{"formula": "(2 1 1)-oriented cubic O₁₂Sr₃V₅ surface", "sg": "Ia-3d, #230", "xc": "r²SCAN", "surface energy γ [J m-2]": 1.15}
{"formula": "(11-20)-oriented rhombohedral CrInO₂ surface", "sg": "R-3m, #166", "case": "7.5 Å film", "xc": "LDA", "remark": "doubtful: it includes the strain energy of another functional's geometry", "surface energy γ [J m-2]": 1.75}
{"formula": "(1 1 0)-oriented tetragonal CSi₄ surface", "sg": "I4₁/amd, #141", "case": "9.9 Å film", "xc": "Tersoff (force field)", "surface energy γ [J m-2]": 1.93}
{"formula": "(1 0 1)-oriented tetragonal InTe surface", "sg": "I4/mcm, #140", "case": "8.1 Å film", "xc": "WC", "remark": "doubtful: it includes the strain energy of another functional's geometry", "surface energy γ [J m-2]": 0.47}
{"formula": "(1 0 0)-oriented monoclinic Al₇Ca₃Cu₂ surface", "sg": "C2/m, #12", "case": "4.5 Å film", "xc": "r²SCAN", "surface energy γ [J m-2]": 1.07}
{"formula": "(01-12)-oriented rhombohedral AsNaTe₂Zr₂ surface", "sg": "R-3m, #166", "case": "Te-terminated, with Zr beneath", "xc": "r²SCAN+rVV10", "surface energy γ [J m-2]": 0.73}
{"formula": "(10-10)-oriented hexagonal BaGeNi₂ surface", "sg": "P6₃/mmc, #194", "case": "3.6 Å film", "xc": "GGA-PBEsol", "surface energy γ [J m-2]": 1.44}
{"formula": "(1 0 0)-oriented tetragonal FeNi₂ surface", "sg": "P4/mmm, #123", "xc": "r²SCAN", "surface energy γ [J m-2]": 2.61}